Calculated properties

We ran DFT-r2SCAN on Sr₂ScIrO₆ in No. 12 and found that its Curie temp. is 218 K, its T_ord (mean field) is 305 K, its Weiss temperature is 305 K and its spin-wave bandwidth is 132 meV.
When Pd₃Sn in No. 225 is calculated with BEEF-vdW, the density of states within about 0.2 eV of the Fermi energy is 0.444 states/eV per atom and the average v_F is 7.950 10⁵ m/s.
When BiCo₂GaS₆ in No. 11 is calculated with DFT-r2SCAN, the bulk elastic modulus is 62 GPa.
We ran r²SCAN+U+rVV10 on Tl₃MnCl₇ in No. 127 and found that its average atomic basin volume of thallium from Bader analysis is 30.6 Å3, its average atomic basin volume of manganese from Bader analysis is 8.2 Å3 and its average atomic basin volume of chlorine from Bader analysis is 27.5 Å3.
We ran r²SCAN with HSE06 band edges on the point defect Sn_In in Mg₂InPN₄ in No. 31 (remark: further charges may be stable) and found that its number of unpaired electrons in the +1 charge state is 0.00 and its number of unpaired electrons in the 0 charge state is 1.
We ran r²SCAN+rVV10 on amorphous Al₀.₅₁Y₀.₂₈Si₀.₂₁Ox (remark: a learned potential made the glass; this method failed its lab check; its conductivities tend to be low) and found that its κ_AF(300 K) is 0.950 W/(m·K) and its thermal diffusivity α at 300 K is 0.422 mm²/s.
When Ba₂Sr₄Sb₃O₂ in No. 139 is calculated with r²SCAN+rVV10, the mean atoms-in-molecules (AIM) charge on Ba is 1.33 e, the mean atoms-in-molecules (AIM) charge on Sr is 1.42 e, the mean atoms-in-molecules (AIM) charge on Sb is -1.78 e and the mean atoms-in-molecules (AIM) charge on O is -1.51 e.
We ran r²SCAN+U on TmCrO3 in Pnma and found that its average volume per atom is 10.6 Å³/atom.
We ran DFT-r2SCAN on the Mössbauer hyperfine parameters of 193Ir in Ba₃Ir₄Sn₁₆ in No. 139 and found that its isomeric shift of iridium referred to Ir metal is -0.43 mm/s.
When MnCo₂Ge₂ in No. 164 is calculated with DFT-r2SCAN, the spin-spiral energy gain over the lowest collinear state is 0.0 meV per magnetic atom, the spin-spiral rotation angle per unit length is 0 ° per nm and the deviation from collinearity of the nearest mutually rotated spins in the spin spiral is 0.00 deg.
When LaPtNiSn in No. 160 is calculated with DFT-PBEsol, the lowest ω_opt(Γ) (< 0 if imaginary) is 76.71 cm^-1, the basal-plane resistivity due to electron-phonon scattering at 300 K is 19.87 micro-ohm cm, the phonon contribution to the c-axis resistivity at 300 K is 71.47 micro-ohm cm, the EPC constant λ is 0.483 and the electronic MFP λ_e (T = 300 K) is 5.936 nm.
When HgCr₂O₄ in No. 227 is calculated with r²SCAN+U, the theoretical band gap is 1.15 eV.
We ran DFT-PBEsol on the (100) Rh₃GeBi₂ surface in No. 36 (film 11.6 angstroms in thickness) and found that its γ_surf is 0.90 J/m².
When LaFeCo₂ in No. 166 is calculated with DFT-PBEsol, the C12 is 67.63 GPa, the C13 is 54.53 GPa, the C33 is 156.4 GPa, the C44 is 17.69 GPa, the largest local spin magnetic moment μ_spin is 1.744 μ_B and the Hill-averaged Poisson ratio is 0.324.
When La₃PdAu₂ in No. 65 is calculated with DFT-r2SCAN, the CIELAB lightness L* is 79, the CIELAB red-green coordinate a* is -7, the b* (CIELAB color) is 13 and the chroma C* is 15.
When Co₃Pt₂Ga₈ in No. 65 is calculated with DFT-r2SCAN, the incompressibility K is 141 GPa.
We ran r²SCAN with HSE06 band edges on the point defect V_Ba in Ba₃NF₃ in No. 11 (site multiplicity 2, Wyckoff letter e, coordinates 0.22 0.25 0.92) (remark: further charges may be stable) and found that its zero-phonon transition energy for electron capture by the q = -1 defect is 1.52 eV, its relaxation energy for electron capture in charge state -1 is 0.62 eV, its average vibrational quantum for electron capture by a centre of charge -1 is 31 meV, its lower bound to the Huang-Rhys S factor for electron capture at a centre in charge state -1 is 20.2, its classical NMP barrier (e⁻ capture, initial charge state -1) is 0.32 eV and its luminescence peak if a centre of charge -1 captures an electron radiatively is 0.90 eV.
When LaSiO₃F in No. 190 is calculated with DFT-r2SCAN, the frequency of the most intense Raman mode is 996 cm^-1, the area percentage of the strongest Raman peak is 10, the Raman efficiency (strongest line) is 18 ×10⁻⁹ per cm per sr, the Raman scattering efficiency dS/dΩ summed over all modes is 180 ×10⁻⁹ per cm per sr and the average electronic contribution to the dielectric constant is 3.11.
We ran DFT-r2SCAN on In₆S₇ in No. 11 (temp. 300 K) and found that its frequency at 50% cumulative lattice thermal conductivity is 41 cm^-1 and its frequency at 90% cumulative lattice thermal conductivity is 177 cm^-1.
When C on As's site in SrGa2As2 in P2/m (site 2n at 0.24 0.5 0.02) is calculated with DFT-HSE06, the (0/-) defect level above the top of the valence band is 0.01 eV and the (0/-) defect level below the bottom of the conduction band is 0.81 eV.
We ran DFT-r2SCAN on Ta₃Ga₂ in No. 127 and found that its real part of the dielectric constant at a wavelength of 633 nm is 3.3 and its dielectric loss factor ε″ at 633 nm wavelength is 18.
We ran DFT-PBEsol on FeNiF₆ in No. 148 and found that its magnetization M is 0.25 μ_B/atom.
When Ba₃FeTa₂O₉ in No. 164 (ε_biax = -1.5% in the (0001) plane) is calculated with DFT-PBEsol, the average volume per atom is 13.2 Å³/atom.
When Li₄Ca₂MgSi₂N₆ in No. 12 is calculated with DFT-r2SCAN, the E_hull is 0.0 meV atom⁻¹, the cohesive energy of the solid is 4.49 eV per atom and the density is 2.82 g/cm³.
We ran r²SCAN+rVV10 on Al substituting for Ge in CoNi3GeSi3 in R3 (1 in 4) and found that its density of states within about 0.4 eV of the Fermi energy is 0.304 states/eV per atom.
We ran DFT-r2SCAN on Ta2VCdP2S2 in R-3m (no spin) and found that its density is 7.65 g/cm³, its cohesive energy of the solid is 5.22 eV per atom and its density of states at the Fermi energy is 0.413 per eV per atom.
We ran DFT-r2SCAN on MgCu2-type YNi₂ and found that its density of states within about 0.2 eV of the Fermi energy is 0.480 states/eV per atom.
When the LaₓBi₁₋ₓScO₃ (x = 0.5)/LaAlₓLu₁₋ₓO₃ (x = 0.5) interface on a (001) Sr₀.₅Pb₀.₅TiO₃ substrate is calculated with a dielectric-dependent hybrid + spin-orbit coupling, the barrier height for holes going from La₀.₅Bi₀.₅ScO₃ to LaAl₀.₅Lu₀.₅O₃ is 0.646 eV, the theoretical energy gap of La₀.₅Bi₀.₅ScO₃ is 3.755 eV and the theoretical energy gap of LaAl₀.₅Lu₀.₅O₃ is 6.629 eV.
We ran DFT-HSE06 on a substitutionally disordered alloy of GaP₁₋ₓAsₓ (x = 0.364) in No. 216 and found that its L-point conduction-band edge relative to the valence-band top is 2.19 eV and its band gap from the valence band maximum to the conduction band edge near k = (0.35, 0.35, 0.35) is 2.39 eV.
We ran r²SCAN+rVV10 on Zn₂Sc₂S₅ in No. 166 and found that its average volume per atom is 21.4 Å³/atom.
When Ti₃CO₃ in No. 11 is calculated with DFT-r2SCAN, the elastic stiffness constant C44 is 114 GPa, the elastic stiffness constant C55 is 83.7 GPa, the elastic stiffness constant C66 is 104 GPa, the elastic stiffness constant C15 is -34.2 GPa, the elastic stiffness constant C25 is -16.3 GPa and the elastic stiffness constant C35 is -55.6 GPa.
We ran r²SCAN+rVV10 on TiSeF₈ in No. 2 (NM calculation) and found that its density is 3.37 g/cm³ and its cohesive energy of the solid is 4.22 eV per atom.